First-principles data

crystal & symmetry & theory & remark & total spin moment [μB per formula unit] \\
\hline
MgZr$_{4}$N$_{5}$ & C2/m & r2SCAN & - & 0.00 \\
AuPbBi & P4/nmm & optB86b-vdW & - & 0.00 \\
Rb2Ni2O3F2 & C2/m & r2SCAN & - & 0.00 \\
Cs$_{6}$FeMo$_{2}$O$_{10}$ & P$\bar{1}$ & r2SCAN+U & - & 0.00 \\
Mn$_{2}$Ni$_{4}$PbGa & R$\bar{3}$m & LDA & another spin order may be lower & 7.87 \\
D022 TaNi$_{3}$ & I4/mmm & r2SCAN+rVV10 & - & 0.00 \\
Pd7Cu & Fm-3m & OFR2 & - & 0.00 \\
MnCoGe$_{2}$ & P6/mmm & RPBE & other calculations of this phase find no net moment & 1.80 \\